Ga$_{3}$PAs$_{2}$ (I$\bar{4}$m2) by DFT-PBE => conventional cell volume (12 atoms) 276.6 Å³
ThIr$_{3}$Si$_{2}$ (Imma) by DFT (r2SCAN) => conventional cell volume (24 atoms) 395.5 Å³